Calculated properties

crystal & symmetry & theory & result \\
\hline
PbYbF6 & C2/m & DFT-r2SCAN & abs(m_spin) on Yb (SOC) 0.88 Bohr magnetons; spin contribution to the total magnetic moment with SOC 0.92 μB per formula unit \\
ordered ScI1.5Cl0.5 & C2/m & r2SCAN+rVV10 & abs(m_spin) on Sc (SOC) 0.56 Bohr magnetons \\
Cs5USe5 & C2/m & r2SCAN+rVV10 & abs(m_spin) on U (SOC) 1.26 Bohr magnetons \\
WFeRu2 & P4/mmm & DFT-r2SCAN & abs(m_spin) on Fe (SOC) 2.66 Bohr magnetons \\
BaYbIr2N2 & P-4m2 & DFT-r2SCAN & abs(m_spin) on Yb (SOC) 0.30 Bohr magnetons; spin contribution to the total magnetic moment with SOC 0.30 μB per formula unit \\
TaMn4Pt15 & P4/mmm & DFT-r2SCAN & abs(m_spin) on Mn (SOC) 4.09 Bohr magnetons; spin contribution to the total magnetic moment with SOC 18.55 μB per formula unit \\
Cu3WO6 & Pa-3 & r2SCAN+U & abs(m_spin) on Cu (SOC) 0.68 Bohr magnetons \\
Ta3CrAl2C2 & P3m1 & DFT-r2SCAN & abs(m_spin) on Cr (SOC) 2.01 Bohr magnetons; spin contribution to the total magnetic moment with SOC 2.26 μB per formula unit \\
UFeSi & Pnma & DFT-r2SCAN & abs(m_spin) on U (SOC) 1.86 Bohr magnetons; abs(m_spin) on Fe (SOC) 2.02 Bohr magnetons; spin contribution to the total magnetic moment with SOC 0.42 μB per formula unit \\
TaFe4Rh & F-43m & DFT-r2SCAN & abs(m_spin) on Ta (SOC) 0.57 Bohr magnetons; abs(m_spin) on Fe (SOC) 2.60 Bohr magnetons; abs(m_spin) on Rh (SOC) 0.74 Bohr magnetons; spin contribution to the total magnetic moment with SOC 9.91 μB per formula unit \\
KBaOsO4 & I4mm & DFT-r2SCAN & abs(m_spin) on Os (SOC) 1.05 Bohr magnetons \\
Sc2Co3Ir & P63/mmc & DFT-r2SCAN & abs(m_spin) on Sc (SOC) 0.17 Bohr magnetons; abs(m_spin) on Co (SOC) 1.60 Bohr magnetons \\
Na2Cu2MnTe4 & C2/m & DFT-r2SCAN & abs(m_spin) on Mn (SOC) 4.16 Bohr magnetons; spin contribution to the total magnetic moment with SOC 3.87 μB per formula unit \\
Mn2IrO6 & Pnnm & r2SCAN+U & abs(m_spin) on Mn (SOC) 2.90 Bohr magnetons; abs(m_spin) on Ir (SOC) 0.53 Bohr magnetons; spin contribution to the total magnetic moment with SOC 5.07 μB per formula unit \\
Rb2WCl2F4 & C2/m & r2SCAN+U & abs(m_spin) on W (SOC) 0.88 Bohr magnetons \\
ZrNiIrAl & F-43m & DFT-r2SCAN & abs(m_spin) on Ni (SOC) 0.73 Bohr magnetons \\
Co2ZnSn & P4/mmm & DFT-r2SCAN & abs(m_spin) on Co (SOC) 1.10 Bohr magnetons \\
AcPtSnO6 & P-31c & DFT-r2SCAN & abs(m_spin) on Pt (SOC) 0.22 Bohr magnetons; spin contribution to the total magnetic moment with SOC 0.67 μB per formula unit \\
TiCuBi & Pmma & r2SCAN+rVV10 & abs(m_spin) on Ti (SOC) 0.53 Bohr magnetons; spin contribution to the total magnetic moment with SOC 0.74 μB per formula unit \\
Tl4FeF6 & P4/mnc & r2SCAN+U & abs(m_spin) on Fe (SOC) 3.42 Bohr magnetons \\
Ca2MnPt3Si4 & P-4m2 & DFT-r2SCAN & abs(m_spin) on Mn (SOC) 3.41 Bohr magnetons \\
NpPt & Cmcm & DFT-r2SCAN & abs(m_spin) on Np (SOC) 3.43 Bohr magnetons \\
Sc2Co3Pt & P63/mmc & DFT-r2SCAN & abs(m_spin) on Sc (SOC) 0.34 Bohr magnetons; abs(m_spin) on Co (SOC) 1.69 Bohr magnetons; spin contribution to the total magnetic moment with SOC 3.60 μB per formula unit \\
AgCuPu2O8 & P-1 & r2SCAN+U & abs(m_spin) on Ag (SOC) 0.34 Bohr magnetons; abs(m_spin) on Cu (SOC) 0.61 Bohr magnetons; abs(m_spin) on Pu (SOC) 1.83 Bohr magnetons; abs(m_spin) on O (SOC) 0.10 Bohr magnetons \\